Simulation summary

With r2SCAN+rVV10, we obtain for Sr2BiGeSe5 [Cmc21, orthorhombic] a states at the Fermi level of 0.046 per eV per atom.

Calculations on Nb2Ru3Zn2 [C2/m] with r2SCAN meta-GGA yield a mean Bader basin volume (Nb) of 13.1 Å³, a mean Bader basin volume (Ru) of 17.9 Å³ and a mean Bader basin volume (Zn) of 13.2 Å³.

Calculations on InAlRuO6 [P-31c] with r2SCAN meta-GGA yield an electrons per atom (filled shells, Ru 4d) of 5.4, a band centre from the Fermi level (filled shells, Ru 4d) of -4.72 eV, an electrons per atom (filled shells, O 2p) of 4.9 and a band centre from the Fermi level (filled shells, O 2p) of -3.19 eV.

Calculations on holes in Zn3GeF8 [Cm] with HSE06 + spin-orbit coupling yield a Seebeck coefficient at 600 K (doping 1e+18 per cm³) of 745 μV/K, a Seebeck coefficient at 600 K (doping 1e+19 per cm³) of 547 μV/K, a Seebeck coefficient at 600 K (doping 1e+20 per cm³) of 348 μV/K and a Seebeck coefficient at 600 K (doping 1e+21 per cm³) of 148 μV/K.